Simulation summary

* CrAsS (Pmn21): r²SCAN+rVV10 total magnetic moment per formula unit 3.0 μB
* Au7Ru (I4/mmm): hybrid DFT (HSE06) total magnetic moment per formula unit 0.00 μB
* potassium germanium tribromide (I4/mcm): r²SCAN+rVV10 total magnetic moment per formula unit 0.00 μB
* CoTi2 (I4/mmm): DFT (r2SCAN) total magnetic moment per formula unit 0.56 μB
* Ni3Co4Pt (Pmm2): DFT (PBEsol) (remark: another spin order may be lower) total magnetic moment per formula unit 8.97 μB
* copper(II) niobate (C2/m): DFT (r2SCAN) total magnetic moment per formula unit 0.00 μB
* ReWO6 (C2): DFT (r2SCAN) total magnetic moment per formula unit 0.00 μB
* BeCs2SiTe2Se2 (C2): DFT (r2SCAN) total magnetic moment per formula unit 0.00 μB
* Be2Ni5Ta (Cmmm): DFT (r2SCAN) total magnetic moment per formula unit 0.00 μB
* V2NiK2O7 (P2): DFT (r2SCAN) (remark: another spin order may be lower) total magnetic moment per formula unit 2.00 μB
* HgFe2OF5 (I-4m2): r²SCAN+U total magnetic moment per formula unit 0.00 μB
* CaSb4Te7 (P-3m1): r²SCAN+rVV10 total magnetic moment per formula unit 0.00 μB
* CaMgFeTe3 (P21/m): DFT (r2SCAN) total magnetic moment per formula unit 0.00 μB
* germanium(II) fluoride (P212121): hybrid DFT (HSE06) total magnetic moment per formula unit 0.00 μB
* Cu2Pd8Fe (C2/m): HSE12s (remark: doubtful: the cells may be in different spin or electronic states, so their differences needn't come from the stated change) total magnetic moment per formula unit 5.93 μB
* RuVF8 (P-1): r²SCAN+U total magnetic moment per formula unit 0.00 μB
* rubidium tetrafluoroaluminate (I4/mcm): r²SCAN+rVV10 total magnetic moment per formula unit 0.00 μB
* Cu2SrSb2 (P4/nmm): DFT (r2SCAN) total magnetic moment per formula unit 0.00 μB
* ZnFeCsP2 (P21/c): DFT (PBE) total magnetic moment per formula unit 0.00 μB
* AlB3O6 (Iba2): r²SCAN+rVV10 total magnetic moment per formula unit 0.00 μB
* NiYSb2 (P4/nmm): DFT (r2SCAN) total magnetic moment per formula unit 0.00 μB
* Ta3Mg5N8 (C2/m): DFT (r2SCAN) total magnetic moment per formula unit 0.00 μB
* HgRuBa2O6 (Fm-3m): LAK (remark: another spin order may be lower) total magnetic moment per formula unit 2.00 μB
* lanthanum dioxide carbonate (Cmcm): DFT (PBE) total magnetic moment per formula unit 0.00 μB